Task: estimate the r²SCAN+U result for monoclinic copper nickel fluoride (Cu2NiF6) (C2/m).
Answer: elastic constant C11 119 GPa, elastic constant C12 71.1 GPa, elastic constant C13 70.2 GPa, elastic constant C22 212 GPa, elastic constant C23 85.8 GPa and elastic constant C33 113 GPa

Task: estimate the r²SCAN+rVV10 result for monoclinic silver dichloride (C2/m).
Answer: energy above the hull (EAH) 7 meV/atom, atomization energy per atom 2.50 eV atom⁻¹ and mass density 4.14 g/cm3

Q: What does DFT (r2SCAN) give for tetragonal calcium platinum gold silicide (Ca2Pt3AuSi4) (P-4m2)?
A: The free-carrier plasma frequency is 4.99 eV, the root-mean-square Fermi velocity is 6.84 ×10⁵ m/s, the ρ_0λ product is 14.0 ×10⁻¹⁶ Ω m², the minimum plasma energy ħω_p is 2.64 eV, the largest intraband plasma frequency is 5.82 eV and the electrical resistivity times electron mean free path (ρ·λ) for transport along the best axis is 10.3 ×10⁻¹⁶ Ω m².

Task: estimate the hybrid DFT (HSE06) result for a Li_{Ga}-Al_{Ga} pair in beta-gallium(III) oxide (remark: another spin is within 0.1 eV).
Answer: magnetic moment (q = +1) 3 μ_B

Task: estimate the r²SCAN+U result for triclinic SnVO(PO4) (P-1).
Answer: calculated direct band gap 1.17 eV and calculated band-gap energy (incl. SOC) 1.11 eV

Q: What does DFT (r2SCAN) give for orthorhombic Ca-In compound CaIn2 (Imma)?
A: The mass density is 5.47 g/cm3, the ΔE vs. competing phases is 61 meV/atom, the atomization energy per atom is 2.83 eV atom⁻¹ and the DOS at E_F is 0.35 per eV per atom.

Task: estimate the DFT (r2SCAN) result for neutral v_{In} in orthorhombic indium monosulfide (Pnnm) (indium chemical potential at its upper limit).
Answer: energy of formation with atoms fixed at their unrelaxed positions 4.63 eV and total moment difference (final − initial) 1 μ_B

Q: What does DFT (r2SCAN) give for tetragonal yttrium iridium silicide (YIrSi3) (I4mm)?
A: The free-carrier plasma frequency is 4.17 eV, the root-mean-square Fermi velocity is 6.81 ×10⁵ m/s, the ρ_0λ product is 20.1 ×10⁻¹⁶ Ω m², the minimum plasma energy ħω_p is 4.17 eV, the largest intraband plasma frequency is 4.18 eV and the electrical resistivity times electron mean free path (ρ·λ) for transport along the best axis is 18.1 ×10⁻¹⁶ Ω m².